When Nb2NiGe (P2_1/m) is calculated with r²SCAN, the magnitude of the Ge quadrupole coupling constant is 7.42 MHz and the highest zero-field quadrupole resonance frequency of the Ge nuclei is 1.18 MHz.

We ran r²SCAN on CaZn4Ga3 (P4/mmm) and found that its magnitude of the Zn quadrupole coupling constant is 2.96 MHz and its highest zero-field quadrupole resonance frequency of the Zn nuclei is 0.818 MHz.

We ran r²SCAN on SrHfSi2O7 (C2) and found that its magnitude of the Hf quadrupole coupling constant is 1219 MHz, its highest zero-field quadrupole resonance frequency of the Hf nuclei is 257 MHz, its electric field gradient Vzz at Si is 2.39 ×10²¹ V/m² and its EFG asymmetry (Si) is 0.97.

When TiV6Mn2 (C2/m) is calculated with r²SCAN, the magnitude of the Mn quadrupole coupling constant is 8.22 MHz and the highest zero-field quadrupole resonance frequency of the Mn nuclei is 2.30 MHz.